Simulation summary

According to HSE06, PbPt₂S₃ [P4₁2₁2, tetragonal] has a calculated least direct gap of 1.99 eV.
At the HSE06 level, C₅H₈N₄O [P2₁/c, monoclinic] shows a calculated least direct gap of 5.16 eV and a calculated band gap with spin-orbit coupling of 5.13 eV.
According to HSE06, In2Se5 [C2/m] has a calculated least direct gap of 1.77 eV and a calculated band gap with spin-orbit coupling of 1.51 eV.
At the HSE06 level, KGdCdTe₃ [Cmcm, orthorhombic] shows a calculated least direct gap of 2.26 eV and a calculated band gap with spin-orbit coupling of 1.82 eV.
According to HSE06, NiN₂S₂ [C2/m, monoclinic] has a calculated least direct gap of 1.56 eV and a calculated band gap with spin-orbit coupling of 1.07 eV.
According to HSE06, BiAlO₄ [I4₁md, tetragonal] has a calculated least direct gap of 1.32 eV.
According to r2SCAN+U, CaCoGe₂O₆ [C2/c, monoclinic] has a calculated least direct gap of 2.62 eV.
At the HSE06 level, O [P4₂/mnm, tetragonal] shows a calculated least direct gap of 4.50 eV.
According to HSE06, FeP4O12 [P-1] has a calculated least direct gap of 2.05 eV.
According to HSE06, C₂₄H₂₀Br₂O₆ [P1̄, triclinic] has a calculated least direct gap of 2.71 eV and a calculated band gap with spin-orbit coupling of 2.58 eV.
At the r2SCAN+U level, MnInO(BO₃) [Pnma, orthorhombic] shows a calculated least direct gap of 1.91 eV.
According to r²SCAN, K₂Li₃IrO₆ [C2/m, monoclinic] has a calculated least direct gap of 0.08 eV.